At the RPBE level, rock-salt SbSc (Fm-3m) shows a volume of the unit cell (Z = 4) of 209.0 Å³.